Formula, Functional, Remark, Electron injection barrier [eV], Hole injection barrier [eV]
interface between Mg2Y and 3C-SiC(100), r2SCAN with HSE06 band edges, this method failed its lab check, 0.18, 2.05